Simulation summary

With HSE, we obtain for La2NpPuN6 (space group P21/c) a calculated bandgap of 2.01 eV.

With r²SCAN+rVV10 shifted to the HSE06 gap, we obtain for C14H12BrF3O2 (space group P21) a refractive index (589 nm, 34° from c) of 1.62, a n (E ∥ b, λ = 589 nm) of 1.74 and a refractive index for 589 nm light polarised at an angle of 14° to the a-axis of 1.75.

Calculations on L-Mg2NF(001) on a tetragonal BaCu2O2(001) substrate with r²SCAN+rVV10 with HSE06 band edges yield a valence band offset of Mg2NF with respect to BaCu2O2 of -0.01 eV and a conduction band offset of Mg2NF with respect to BaCu2O2 of 1.08 eV.

With HSE06 + spin-orbit coupling, we obtain for electrons in Cu2InGaS4 (space group I-42m) a maximum power factor divided by relaxation time at 900 K with a Seebeck coefficient magnitude of at least 100 μV/K of 8.5 ×10¹⁰ W/(m K² s).